| Compound | Symmetry | Method | Remark | Result |
|---|---|---|---|---|
| monoclinic Pt$_{2}$SSe$_{3}$ | #10 | r2SCAN+D3(BJ) | - | volume of the unit cell 247.0 Å³; number of formula units Z 2 |
| cubic Cu$_{3}$PS$_{4}$ (copper(I) tetrathiophosphate) | #215 | r2SCANh | - | cell volume V 137.8 Å³; number of atoms in the cell 8; volume per atom 17.23 Å³ |
| K2NiF4-type Ba$_{2}$ZrO$_{4}$ | - | PET-MAD-S 1.6 (machine-learned potential) | - | unit cell volume (14 atoms) 236.8 Å³ |
| Zr$_{3}$SnC$_{2}$ MAX phase | - | r2SCAN meta-GGA | - | unit cell volume (Z = 2) 197.2 Å³; volume per atom 16.43 Å³ |
| CaAu5 | F-43m | HSE12s | - | cell volume V (24 atoms) 479.2 Å³ |
| tetragonal YZrGe | #129 | r2SCAN+SOC | - | cell volume V 139.3 Å³; number of atoms in the cell 6 |
| triclinic C$_{14}$H$_{8}$Cl$_{2}$N$_{2}$O | #2 | r2SCAN+rVV10 | - | unit cell volume 575.6 Å³; number of atoms in the cell 54; volume per atom 10.66 Å³ |
| NaGeN | P63mc | r2SCAN meta-GGA | - | volume of the conventional unit cell 85.62 Å³; number of formula units Z 2; volume per atom 14.27 Å³ |
| Sc5B6C6 | P-31m | DFT (PBE) | - | cell volume V (17 atoms) 157.1 Å³ |
| SrAuAs | P63/mmc | r2SCAN meta-GGA | - | unit-cell volume (Z = 2) 149.5 Å³ |
| CuPt-ordered In$_{0.5}$Al$_{0.5}$P | #160 | DFT-LDA | - | cell volume (hexagonal axes, 12 atoms) 266.9 Å³ |
| brookite titanium(IV) oxide | - | rigid-ion Morse (force field) | - | cell volume 259.5 Å³; number of atoms in the cell 24 |
| tetragonal IrAsO$_{4}$ | #109 | r2SCAN meta-GGA | - | unit-cell volume (24 atoms) 246.2 Å³; volume per atom 10.26 Å³ |
| hexagonal Ca$_{3}$Sn | #194 | r2SCAN meta-GGA | - | unit cell volume (Z = 2) 249.3 Å³ |
| cubic Ti$_{6}$Ga$_{2}$O | #225 | HSE06 hybrid DFT | - | cell volume 526.7 Å³; number of formula units Z 4 |
| hexagonal CaAu$_{2}$Ga | #194 | r2SCAN meta-GGA | - | conventional cell volume 164.4 Å³; number of atoms in the cell 8 |
| Mg2Rh5AlB2 | P4/mbm | r2SCAN meta-GGA | - | cell volume (20 atoms) 252.8 Å³ |
| tetragonal AgLuF$_{4}$ | #141 | r2SCAN+rVV10 | - | unit cell volume 323.0 Å³; number of formula units Z 4; volume per atom 13.46 Å³ |
| cubic HfPd$_{4}$Zn | #216 | DFT (PBEsol) | - | conventional cell volume (24 atoms) 383.0 Å³ |
| Ga5N2As2Sb | Cm | DFT (PBEsol) | - | conventional cell volume (20 atoms) 366.0 Å³ |
| tetragonal Li$_{3}$MgW$_{2}$Pd$_{18}$ | #107 | MACE-MPA-0 (machine-learned potential) | - | volume of the conventional unit cell 729.8 Å³; number of formula units Z 2; volume per atom 15.20 Å³ |
| Co4GeSi3 | R3 | SevenNet-0 (machine-learned potential) | - | cell volume V (hexagonal axes, 24 atoms) 269.9 Å³ |
| B20 manganese silicide | - | MACE-MPA-0 (machine-learned potential) | - | unit cell volume (8 atoms) 94.10 Å³ |
| monoclinic LiUI$_{4}$ | #12 | r2SCAN+rVV10 | - | volume of the unit cell 466.9 Å³; number of atoms in the cell 12; volume per atom 38.91 Å³ |
| chalcopyrite silver indium ditelluride | - | DFT (PBEsol) | - | unit cell volume (16 atoms) 528.1 Å³; volume per atom 33.01 Å³ |
| monoclinic Au$_{5}$Zn$_{2}$Al$_{2}$ | #12 | r2SCAN meta-GGA | - | volume of the unit cell (Z = 2) 300.4 Å³ |
| monoclinic Zr$_{5}$TaRu$_{8}$Ga$_{2}$ | #10 | DFT (PBEsol) | - | conventional cell volume 253.3 Å³; number of atoms in the cell 16; volume per atom 15.83 Å³ |
| tetragonal AuZn$_{2}$AlTe$_{4}$ | #121 | optPBE-vdW | - | conventional cell volume (Z = 2) 489.6 Å³ |
| A15 Nb$_{3}$Ga | - | DFT (PBEsol) | - | volume of the unit cell 134.2 Å³; number of formula units Z 2 |
| hexagonal ordered Ge$_{0.25}$Si$_{0.75}$C | #186 | r2SCAN+rVV10 | - | unit cell volume (32 atoms) 341.4 Å³ |
| SrBaNI | P-3m1 | r2SCAN meta-GGA | - | unit cell volume (Z = 2) 235.4 Å³ |
| H4GeNI3 | R3 | r2SCAN+D3(BJ) | doubtful: it relaxed to a cell whose proportions differ from the given one's by over 8% | cell volume V (hexagonal axes) 626.0 Å³; number of atoms in the cell 27; volume per atom 23.19 Å³ |